Cd₂Hg₂MgSe₅ (R3m, #160) | GGA-PBEsol | unit-cell volume (hexagonal axes) 840.4 Å³ | number of atoms in the cell 30